Computed values

crystal, space group, theory, result
B6O13Zn4, No. 217, DFT-HSE06, "electron Fermi-surface complexity factor calculated with the HSE06 hybrid functional 1; effective mass m* of electrons along the axis of smallest mass from the HSE06 hybrid functional 0.68 m_0; me* (HSE06, heaviest direction) 0.68 m_0; assured n-type complexity factor calculated with the HSE06 hybrid functional 1; assured HSE06 electron DOS effective mass 0.65 m_0; smallest vertical energy difference, up to 5 eV, between the electron band and the next band near the conduction band edge in HSE06 3.81 eV"
InPSSi, No. 1, DFT-HSE06, "electron Fermi-surface complexity factor calculated with the HSE06 hybrid functional 2.8; effective mass m* of electrons along the axis of smallest mass from the HSE06 hybrid functional 0.27 m_0; me* (HSE06, heaviest direction) 0.61 m_0; minimum vertical separation between the two lowest conduction bands near the CBM (HSE06) 0.11 eV; assured n-type complexity factor calculated with the HSE06 hybrid functional 2; assured HSE06 electron DOS effective mass 0.53 m_0"